DFT-r2SCAN run on In24Sn5 intermetallic (I-43m, no. 217) finished: volume of the unit cell = 1563 Å³, number of atoms in the cell = 58, volume per atom = 26.95 Å³